First-principles data

| crystal | symmetry | system | functional | result |
|---|---|---|---|---|
| HfVO<sub>3</sub> | Pna2<sub>1</sub> | - | r2SCAN+U | density 8.15 g/cm³; energy above competing phases 70 meV/atom |
| aluminum antimonate | Cmmm | - | DFT (r2SCAN) | electronic permittivity by r2SCAN 3.68 |
| Li2MnZrS4 | P2/m | - | DFT (r2SCAN) | net magnetic moment 0.00 μB/atom |
| Ni<sub>5</sub>Ga<sub>6</sub> | Immm | (001) slab, 11.9-Å-thick slab | hybrid DFT (HSE06) | density of states within about 0.2 eV of the Fermi level 0.318 states/eV per atom |